Simulation summary

tetragonal Pd₂PtSn in P4/mmm, -1.5% biaxial strain in the (001) plane
functional: DFT (r2SCAN)
remark: doubtful: the average over energy may be far from the value at the Fermi level itself, and can even change the other way
DOS within ~0.2 eV of EF: 0.266 states/eV per atom

hexagonal ScCuSn in P6₃mc, on the lattice of ScPtSn
functional: DFT (LDA)
DOS within ~0.2 eV of EF: 0.213 states/eV per atom

orthorhombic TiCuB in Cmcm
functional: LDA (VWN)
DOS within ~0.2 eV of EF: 0.359 states/eV per atom

rhombohedral ZrHf₂SiC₄ in R3m, on the lattice of ZrNb2SiC4
functional: hybrid DFT (HSE06)
DOS within ~0.2 eV of EF: 0.098 states/eV per atom

CrNi2 in Cmcm, on the lattice of WNi2
functional: DFT-PBEsol
DOS within ~0.2 eV of EF: 0.969 states/eV per atom

ZrV2Mo3 in Cmmm
functional: DFT-PBEsol
DOS within ~0.2 eV of EF: 1.004 states/eV per atom
polycrystalline shear modulus in the Voigt-Reuss-Hill approximation: 50.63 GPa
E_Hill: 140.2 GPa
Drude plasma energy ħω_p averaged over directions: 6.883 eV
⟨ρλ⟩ (orientational average): 6.051 10⁻¹⁶ Ω m²
Poisson's ratio from the Hill-averaged bulk and shear moduli: 0.384

orthorhombic CaYAg₂Ga₄ in Amm2
functional: r2SCAN+SOC
DOS within ~0.2 eV of EF: 0.289 states/eV per atom

hexagonal Cu₂AsTe in P6̄m2, on the lattice of Pd2AsTe
functional: AM05
DOS within ~0.2 eV of EF: 0.555 states/eV per atom
mean magnitude of the group velocity on the Fermi surface: 6.862 10⁵ m/s

tetragonal HfZr₂TiN₄(1 1 0) surface in P4mm, 11.2 Å film
functional: r2SCAN+SOC
DOS within ~0.2 eV of EF: 0.379 states/eV per atom

MgMoRuIr in F-43m, on the lattice of MgTaRuIr
functional: TPSS
DOS within ~0.2 eV of EF: 1.329 states/eV per atom
mean magnitude of the group velocity on the Fermi surface: 1.982 10⁵ m/s
largest on-site spin moment: 0.000 μ_B

AgCuZn4 in C2/m
functional: DFT-PBEsol
DOS within ~0.2 eV of EF: 0.226 states/eV per atom
polycrystalline shear modulus in the Voigt-Reuss-Hill approximation: 31.97 GPa
E_Hill: 87.80 GPa
Drude plasma energy ħω_p averaged over directions: 8.846 eV
⟨ρλ⟩ (orientational average): 8.867 10⁻¹⁶ Ω m²
Poisson's ratio from the Hill-averaged bulk and shear moduli: 0.373

tetragonal OsAl₂B₂ in P4/mbm, on the lattice of FeAl2B2
functional: optB86b-vdW
DOS within ~0.2 eV of EF: 0.245 states/eV per atom